Calculated properties

Hole carriers in BaGe2F6 [C2/c] was studied in r2SCAN + spin-orbit coupling, where its S at carrier concentration 1e+18 cm⁻³ and T = 900 K equals 752 uV/K, its S at carrier concentration 1e+19 cm⁻³ and T = 900 K equals 554 uV/K, its S at carrier concentration 1e+20 cm⁻³ and T = 900 K equals 356 uV/K and its S at carrier concentration 1e+21 cm⁻³ and T = 900 K equals 164 uV/K.

F on Te's site in CuHg2AlTe4 [Pmn21] (site 2a at 0 0.14 0.65) was studied in r2SCAN+rVV10 with HSE06 band edges, where its (+1/−1) thermodynamic transition level above the valence band edge equals 0.39 eV and its (+1/−1) thermodynamic transition level below the conduction band edge equals 0.62 eV.

Within DFT-r2SCAN, Zn2Al2S5 [P21] (remark: signs depend on the cell's orientation) is found to have a piezoelectric modulus d34 of 5.1 pC/N and a piezoelectric modulus d36 of 0.5 pC/N.

CsK2Ca2Cl7 [I4/mmm] was studied in r2SCAN+rVV10, where its electron effective mass for density of states calculations equals 0.47 m0, its Nc at 300 K equals 8e+18 cm^-3, its splitting between the lowest and second-lowest conduction bands equals 0.14 eV, its mh equals 5.8 m0, its m*_DOS,h equals 6.2 m0 and its VB effective density of states at 300 K equals 3.8e+20 cm^-3.

Within Boltzmann equation in PET-OMat, on a structure that the potential relaxed and DFT didn't, ZnNiMnO4 [P4322] (temperature: 300, grain: 20) is found to have an average lattice thermal conductivity at 300 K for a grain size of 20 nm (BTE, machine-learning potential) of 3.94 W/m-K.

Within DFT-HSE06, MoRu3 [Pmm2] is found to have a theoretical Eg of 0.0 eV.

Within DFT-HSE06, stannite-type CZTS(110) (top layer ZnSnS2, then Cu2S2, from the bulk band edges) is found to have a CBM depth below vacuum of 4.5 eV.

LaGdSiO5 [P21/c] (site: Gd) was studied in r2SCAN+U ΔSCF, scaled to measurement, where its E_abs(Ce³⁺, lowest 4f→5d) equals 3.37 eV and its Ce³⁺ 5d → 4f emission band position equals 3.08 eV.

Within r2SCAN+rVV10 with HSE06 band edges, a titanium interstitial in Ba3TiS5 [I4/mcm] (remark: further charges may be stable) is found to have an E_ZPL (hole capture, initial charge +1) of 1.38 eV, a relaxation energy for hole capture in charge state +1 of 0.39 eV, a ⟨ħω⟩ (h⁺ capture, initial q = +1) of 31 meV, a Huang–Rhys factor S (lower bound, hole capture, q = +1) of 12.6, a classical barrier for nonradiative hole capture in charge state +1 of 0.61 eV and a luminescence band maximum for radiative capture of a hole by the defect with charge +1 of 0.98 eV.

Within r2SCAN+rVV10, Cu2MnSnTe4 [I-42m] (at 300 K) is found to have a 50% quantile of the κL-weighted phonon frequency distribution of 30 1/cm and a 90% quantile of the κL-weighted phonon frequency distribution of 68 1/cm.

Within r2SCAN+rVV10, lithium guanidinate (CH4LiN3) [P21/c] is found to have a convex hull distance ΔE_hull of 10 meV per atom, an E_coh per atom of 4.11 eV per atom and a mass density of 1.54 g/cm^3.

ScS2 [P-1] was studied in r2SCAN+rVV10, where its theoretical Eg equals 1.7 eV.